Simulation summary

r2SCAN gives Pd₂Au intermetallic [I4/mmm] (remark: metallic, and in good metals electrons carry most of the heat) a carrier thermal conductivity at 300 K according to the Wiedemann–Franz law of 91 W m⁻¹ K⁻¹, a B/G of 4.63, a vt of 1.62 km/s, a Debye sound velocity vD of 1.83 km/s, a Debye temperature θD of 218 K and a minimum lattice thermal conductivity κ_min of 0.64 W m⁻¹ K⁻¹.

r2SCAN predicts that TaMo₅ intermetallic [C2/m] (remark: metallic, and in good metals electrons carry most of the heat) has a carrier thermal conductivity at 300 K according to the Wiedemann–Franz law of 140 W m⁻¹ K⁻¹, a B/G of 2.20, a longitudinal sound velocity of 6.07 km/s, a vt of 3.23 km/s, a Debye sound velocity vD of 3.61 km/s, a Debye temperature θD of 427 K and a minimum lattice thermal conductivity κ_min of 1.1 W m⁻¹ K⁻¹.

r2SCAN predicts that ZrGaAl2 [I4/mmm] (remark: metallic, and in good metals electrons carry most of the heat) has a carrier thermal conductivity at 300 K according to the Wiedemann–Franz law of 62 W m⁻¹ K⁻¹, a B/G of 1.27, a longitudinal sound velocity of 6.67 km/s, a vt of 4.13 km/s, a Debye sound velocity vD of 4.56 km/s, a Debye temperature θD of 523 K and a minimum lattice thermal conductivity κ_min of 1.2 W m⁻¹ K⁻¹.

r2SCAN gives ordered CaGe₀.₅Si₀.₅ [Amm2] (remark: metallic, and in good metals electrons carry most of the heat) a carrier thermal conductivity at 300 K according to the Wiedemann–Franz law of 19 W m⁻¹ K⁻¹, a B/G of 1.35, a longitudinal sound velocity of 5.88 km/s, a vt of 3.59 km/s, a Debye sound velocity vD of 3.96 km/s, a Debye temperature θD of 408 K and a minimum lattice thermal conductivity κ_min of 0.87 W m⁻¹ K⁻¹.

r2SCAN gives TaIrAl intermetallic [P6̄2m] (remark: metallic, and in good metals electrons carry most of the heat) a carrier thermal conductivity at 300 K according to the Wiedemann–Franz law of 10 W m⁻¹ K⁻¹, a B/G of 2.26, a longitudinal sound velocity of 5.12 km/s, a vt of 2.70 km/s, a Debye sound velocity vD of 3.02 km/s, a Debye temperature θD of 360 K and a minimum lattice thermal conductivity κ_min of 0.94 W m⁻¹ K⁻¹.

r2SCAN predicts that Nb3Mo5 [Im-3m] (remark: metallic, and in good metals electrons carry most of the heat) has a carrier thermal conductivity at 300 K according to the Wiedemann–Franz law of 160 W m⁻¹ K⁻¹, a B/G of 2.46, a longitudinal sound velocity of 6.18 km/s, a vt of 3.17 km/s, a Debye sound velocity vD of 3.56 km/s, a Debye temperature θD of 417 K and a minimum lattice thermal conductivity κ_min of 1.1 W m⁻¹ K⁻¹.

r2SCAN predicts that Sc₃O (scandium oxide) [P6₃22] (remark: metallic, and in good metals electrons carry most of the heat) has a carrier thermal conductivity at 300 K according to the Wiedemann–Franz law of 6.9 W m⁻¹ K⁻¹, a B/G of 1.78, a longitudinal sound velocity of 6.72 km/s, a vt of 3.80 km/s, a Debye sound velocity vD of 4.23 km/s, a Debye temperature θD of 483 K and a minimum lattice thermal conductivity κ_min of 1.2 W m⁻¹ K⁻¹.

r2SCAN+U predicts that delafossite CoPtO₂ (for T = 300 K) (remark: metallic, and in good metals electrons carry most of the heat; the lattice part leaves out scattering by electrons, so may be too high) has a κe at 300 K (Wiedemann–Franz, r2SCAN) of 190 W m⁻¹ K⁻¹, a lattice component of thermal conductivity (κl) of 130 W m⁻¹ K⁻¹, a phonon thermal conductivity of the isotopically pure crystal of 130 W m⁻¹ K⁻¹, a κL at 100 nm grain size of 47 W m⁻¹ K⁻¹, a thermal diffusivity of the lattice of 47 mm²/s, a heat capacity at constant volume (Cv) of 2.80 MJ/(m³ K) and a heat-capacity-weighted anharmonic phonon linewidth as a percentage of frequency of 0.23.